Computed values

Q: What does PBE+D3(BJ) give for Mo₄S₂Se₅Te (space group P3m1)?
A: The unit cell volume is 234.1 Å³, the number of formula units Z is 1 and the volume per atom is 19.51 Å³.

Q: What does DFT (PBE) give for Y4NiCd (space group F-43m)?
A: The unit-cell volume is 2484 Å³ and the number of formula units Z is 16.

Q: What does r2SCAN+rVV10 give for YCu5O4 (space group C2/c)?
A: The volume of the unit cell (Z = 8) is 1038 Å³.

Task: estimate the r2SCAN meta-GGA result for InZn₃Ba₄ (space group I4/mmm).
Answer: unit cell volume (Z = 2) 565.4 Å³

Q: What does SevenNet-l3i5 (machine-learned potential) give for TiMnN₂ (space group P6₃/mmc) (remark: not the ground state)?
A: The volume of the unit cell (8 atoms) is 71.46 Å³.

Task: estimate the DFT (PBEsol) result for WIrO₅ (space group I4mm).
Answer: volume of the conventional unit cell 239.1 Å³ and number of atoms in the cell 14

Q: What does SevenNet-0+D3(BJ) (machine-learned potential) give for Zr₂SrBaO₆ (space group Cmmm)?
A: The cell volume is 294.2 Å³, the number of formula units Z is 2 and the volume per atom is 14.71 Å³.

Q: What does r2SCAN meta-GGA give for CoV2Se4 (space group C2/m)?
A: The unit-cell volume (Z = 2) is 235.3 Å³.

Q: What does PET-OMat-S (machine-learned potential) give for Au₃LaGe (space group Cm)?
A: The unit-cell volume (Z = 2) is 219.3 Å³.

Q: What does SevenNet-0 (machine-learned potential) give for FeCoF4 (space group Cmmm)?
A: The unit cell volume is 150.5 Å³ and the number of atoms in the cell is 12.

Q: What does r2SCAN meta-GGA give for Pb₃Zr₅ (space group P6₃/mcm)?
A: The cell volume (Z = 2) is 377.8 Å³ and the volume per atom is 23.61 Å³.

Task: estimate the AM05 result for AlCd₂KS₄ (space group I4̄2m).
Answer: unit cell volume 398.1 Å³, number of formula units Z 2 and volume per atom 24.88 Å³